DFT results

When monoclinic magnesium pyroborate is calculated with r²SCAN shifted to the HSE06 gap, the direct absorption edge (α = 1 μm⁻¹) is 7.41 eV, the theoretical offset of the absorption onset above the band gap is 0.20 eV, the direct absorption edge (α = 10 μm⁻¹) is 8.78 eV, the α_dir(589 nm) is 0.00 per μm and the theoretical maximum power conversion efficiency of a 0.5 μm thick solar cell from direct absorption is 0.0 %. When LiZnF3 in R3c is calculated with r²SCAN shifted to the HSE06 gap, the direct absorption edge (α = 1 μm⁻¹) is 8.05 eV, the theoretical offset of the absorption onset above the band gap is 1.02 eV, the direct absorption edge (α = 10 μm⁻¹) is 8.60 eV, the α_dir(589 nm) is 0.00 per μm and the theoretical maximum power conversion efficiency of a 0.5 μm thick solar cell from direct absorption is 0.0 %. When SrAg2PbCl6 in R-3 is calculated with r²SCAN+rVV10 shifted to the HSE06 gap, the direct absorption edge (α = 1 μm⁻¹) is 4.84 eV, the theoretical offset of the absorption onset above the band gap is 0.33 eV, the direct absorption edge (α = 10 μm⁻¹) is 4.90 eV, the α_dir(589 nm) is 0.00 per μm and the theoretical maximum power conversion efficiency of a 0.5 μm thick solar cell from direct absorption is 0.0 %. We ran r²SCAN+rVV10 shifted to the HSE06 gap on C10H9ClN4OS in P-1 and found that its direct absorption edge (α = 1 μm⁻¹) is 3.76 eV, its theoretical offset of the absorption onset above the band gap is 0.02 eV, its direct absorption edge (α = 10 μm⁻¹) is 3.94 eV, its α_dir(589 nm) is 0.00 per μm and its theoretical maximum power conversion efficiency of a 0.5 μm thick solar cell from direct absorption is 0.4 %. We ran r²SCAN+U shifted to the HSE06 gap on Tl3PbNi2F9 in P-3m1 and found that its direct absorption edge (α = 1 μm⁻¹) is 4.88 eV, its theoretical offset of the absorption onset above the band gap is 0.06 eV, its direct absorption edge (α = 10 μm⁻¹) is 5.30 eV, its α_dir(589 nm) is 0.00 per μm and its theoretical maximum power conversion efficiency of a 0.5 μm thick solar cell from direct absorption is 0.0 %. We ran r²SCAN shifted to the HSE06 gap on Sr2AcSbO6 in P2_1/c and found that its direct absorption edge (α = 1 μm⁻¹) is 5.77 eV, its theoretical offset of the absorption onset above the band gap is 0.78 eV, its direct absorption edge (α = 10 μm⁻¹) is 6.13 eV, its α_dir(589 nm) is 0.00 per μm and its theoretical maximum power conversion efficiency of a 0.5 μm thick solar cell from direct absorption is 0.0 %. We ran r²SCAN+U shifted to the HSE06 gap on Na3GdMn3O3(AsO4)3 in P6_3/m and found that its direct absorption edge (α = 1 μm⁻¹) is 3.20 eV, its theoretical offset of the absorption onset above the band gap is 0.16 eV, its direct absorption edge (α = 10 μm⁻¹) is 4.48 eV, its α_dir(589 nm) is 0.00 per μm and its theoretical maximum power conversion efficiency of a 0.5 μm thick solar cell from direct absorption is 2.6 %. We ran r²SCAN shifted to the HSE06 gap on CsKSnO3 in C2/c and found that its direct absorption edge (α = 1 μm⁻¹) is 4.09 eV, its theoretical offset of the absorption onset above the band gap is 0.28 eV, its direct absorption edge (α = 10 μm⁻¹) is 5.00 eV, its α_dir(589 nm) is 0.00 per μm and its theoretical maximum power conversion efficiency of a 0.5 μm thick solar cell from direct absorption is 0.1 %.